At the DD-RSH-CAM level, a Cs interstitial in PrCsS2 (R-3m, no. 166) (remark: 4f levels left out) shows an E(+/0) - E_VBM of 3.67 eV and an E_CBM - E(+/0) of 0.04 eV.
According to r2SCAN with HSE06 band edges, an O monovacancy in YBa2HO3 (P4/nmm, no. 129) (2c site (0.25, 0.25, 0.92)) (remark: further charges may be stable) has an E(2+/+) - E_VBM of 2.90 eV, an E_CBM - E(2+/+) of 1.69 eV, an E(+/0) - E_VBM of 3.57 eV and an E_CBM - E(+/0) of 1.02 eV.
According to HSE06 hybrid DFT, Eu at the Ta position in amorphous O-Ta (28.6 at.% Ta, balance O) (mean value for the sites sampled) (remark: this method failed its lab check; a learned potential made the glass) has an E(0/2-) - E_VBM of 1.74 eV and an E_CBM - E(0/2-) of 3.14 eV.
According to r2SCAN+rVV10 with HSE06 band edges, Li at the Zn position in Zn2TeSe (Cm, no. 8) (Wyck. 2a, frac. coords. 0.75 0 0.22) has an E(0/-) - E_VBM of 0.05 eV and an E_CBM - E(0/-) of 2.05 eV.
According to r2SCAN+rVV10 with HSE06 band edges, interstitial H in K2AgAs3Se6 (P21/c) has an E(+/-) - E_VBM of 0.90 eV and an E_CBM - E(+/-) of 1.24 eV.
At the r2SCAN+rVV10 with HSE06 band edges level, a Mg monovacancy in MgSr2Sb2 (Cmc21, no. 36) shows an E(+/0) - E_VBM of 0.03 eV, an E_CBM - E(+/0) of 1.34 eV, an E(0/-) - E_VBM of 0.07 eV, an E_CBM - E(0/-) of 1.30 eV, an E(-/2-) - E_VBM of 0.30 eV and an E_CBM - E(-/2-) of 1.06 eV.
According to HSE06 hybrid DFT, a La monovacancy paired with Sr at the La position in hexagonal La2O3 (P-3m1, no. 164) (remark: the host may rearrange around Sr_La–v_La(0); the host may rearrange around Sr_La–v_La(-2)) has an E(0/2-) - E_VBM of 1.28 eV and an E_CBM - E(0/2-) of 4.03 eV.
At the HSE06 hybrid DFT level, In at the Cd position in ZnCdMg6O8 (P4/mmm, no. 123) (remark: further charges may be stable) shows an E(+/0) - E_VBM of 2.94 eV and an E_CBM - E(+/0) of 0.02 eV.
According to HSE06 hybrid DFT, Pd at the Zr position in amorphous O-Zr (33.3 at.% Zr, balance O) (mean value for the sites sampled) (remark: this method failed its lab check; a learned potential made the glass) has an E(0/2-) - E_VBM of 1.95 eV, an E_CBM - E(0/2-) of 3.26 eV, an E(2-/4-) - E_VBM of 3.76 eV and an E_CBM - E(2-/4-) of 1.44 eV.
According to r2SCAN with HSE06 band edges, Zr at the Lu position in TaLuO4 (I41/a, no. 88) has an E(+/0) - E_VBM of 4.94 eV and an E_CBM - E(+/0) of 1.07 eV.
According to r2SCAN with HSE06 band edges, a Ti-on-La antisite defect in monoclinic Ti2La2O7 (Wyck. 2a, frac. coords. 0.35 0.54 0.89) (remark: further charges may be stable) has an E(+/0) - E_VBM of 3.49 eV and an E_CBM - E(+/0) of 1.00 eV.
At the r2SCAN+rVV10 with HSE06 band edges level, Si on Ga's site in InGa2Sb3 (Cc) (site 4a at 0.0 0.42 -0.0) shows an E(+/0) - E_VBM of 0.64 eV and an E_CBM - E(+/0) of 0.00 eV.
According to r2SCAN+rVV10 with HSE06 band edges, an Ag-on-Mg antisite defect in GaMg2AgTe4 (I-42m, no. 121) has an E(0/-) - E_VBM of 0.57 eV and an E_CBM - E(0/-) of 1.61 eV.
According to HSE06 hybrid DFT, a Se monovacancy in SiSe2 (P21/c, no. 14) (4e Wyckoff site, (x, y, z) = (0.49, 0.19, 0.73)) has an E(2+/0) - E_VBM of 0.22 eV, an E_CBM - E(2+/0) of 3.02 eV, an E(0/-) - E_VBM of 2.82 eV, an E_CBM - E(0/-) of 0.42 eV, an E(-/2-) - E_VBM of 3.10 eV and an E_CBM - E(-/2-) of 0.15 eV.
At the r2SCAN+rVV10 with HSE06 band edges level, Al at the Mg position in ZnMgSe2 (I-42d, no. 122) shows an E(+/0) - E_VBM of 3.02 eV and an E_CBM - E(+/0) of 0.04 eV.
At the r2SCAN with HSE06 band edges level, Ga on Sr's site in SrGa2Si2O8 (P21/c) shows an E(+/0) - E_VBM of 2.71 eV, an E_CBM - E(+/0) of 3.25 eV, an E(0/-) - E_VBM of 3.28 eV and an E_CBM - E(0/-) of 2.69 eV.
According to HSE06 hybrid DFT, a Ga-on-S antisite defect in monoclinic Ga2S3 (Wyck. 4a, frac. coords. 0.2 0.09 0.63) (remark: further charges may be stable) has an E(3+/+) - E_VBM of 0.61 eV, an E_CBM - E(3+/+) of 2.34 eV, an E(+/0) - E_VBM of 1.75 eV, an E_CBM - E(+/0) of 1.19 eV, an E(0/-) - E_VBM of 2.04 eV and an E_CBM - E(0/-) of 0.91 eV.
According to r2SCAN meta-GGA, a Si-on-C antisite defect paired with Al at the Si position in 4H-SiC (remark: Al_Si–Si_C(+4) may not be converged) has an E(4+/+) - E_VBM of -0.32 eV.
According to HSE06 hybrid DFT, Sc vacancy in Sc2SeS2 (Immm) has an E(+/-) - E_VBM of 0.87 eV, an E_CBM - E(+/-) of 1.26 eV, an E(-/3-) - E_VBM of 0.88 eV and an E_CBM - E(-/3-) of 1.24 eV.
According to r2SCAN with HSE06 band edges, a H interstitial defect in MgCu2SiSe3S (Cm, no. 8) has an E(+/-) - E_VBM of 0.93 eV and an E_CBM - E(+/-) of 1.29 eV.
According to r2SCAN+rVV10 with HSE06 band edges, an Al-on-Mg antisite defect in AlMg2AgSe4 (I-42m, no. 121) has an E(+/0) - E_VBM of 2.86 eV, an E_CBM - E(+/0) of 0.05 eV, an E(0/-) - E_VBM of 2.90 eV and an E_CBM - E(0/-) of 0.01 eV.
At the r2SCAN+rVV10 with HSE06 band edges level, K on Ba's site in Ba2ZnSb2 (Ibam) shows an E(0/-) - E_VBM of 0.02 eV and an E_CBM - E(0/-) of 0.78 eV.
At the HSE06 hybrid DFT level, Bi vacancy in Ag2BiSbS4 (Imma) (remark: By its imaginary polar vibration the perfect crystal would distort at 0 K, and these numbers are for the undistorted form) shows an E(0/-) - E_VBM of 0.00 eV, an E_CBM - E(0/-) of 1.01 eV, an E(-/2-) - E_VBM of 0.00 eV, an E_CBM - E(-/2-) of 1.01 eV, an E(2-/3-) - E_VBM of 0.00 eV and an E_CBM - E(2-/3-) of 1.01 eV.
According to HSE06 hybrid DFT, Sn at the In position in In2AsP (I-42d, no. 122) has an E(+/0) - E_VBM of 0.91 eV and an E_CBM - E(+/0) of 0.00 eV.